{"compound": "YbMnSi2O7", "space_group": "C2", "method": "r2SCAN+U", "distance to the convex hull [meV/atom]": 52, "density of states at the Fermi level [per eV per atom]": 0.13, "unrenormalised electronic heat capacity coefficient [mJ/(mol K²)]": 3.4, "mass per unit volume [g/cm3]": 5.23, "ΔE_f with SOC [eV per atom]": -2.969}